We ran r²SCAN, harmonic, at constant volume on Bi2ZnPdO6 (bismuth zinc palladium oxide) in P21/c and found that its harmonic heat capacity at 298 K by r2SCAN is 206 J/(mol K).

We ran r²SCAN, harmonic, at constant volume on Ra2BaTeO6 in R-3 and found that its harmonic heat capacity at 298 K by r2SCAN is 206 J/(mol K).

We ran r²SCAN+rVV10, harmonic, at constant volume on RuRhSb2 (ruthenium rhodium antimonide) in P21/m (element: Sb) and found that its harmonic heat capacity at 298 K by r2SCAN is 94.4 J/(mol K).

We ran r²SCAN, harmonic, at constant volume on the Zr-Pb compound Zr3Pb in I4/mmm and found that its harmonic heat capacity at 298 K by r2SCAN is 96.4 J/(mol K).

When purple plague (AuAl2) in Fm-3m (element: Al) is calculated with r²SCAN, harmonic, at constant volume, the harmonic heat capacity at 298 K by r2SCAN is 68.4 J/(mol K).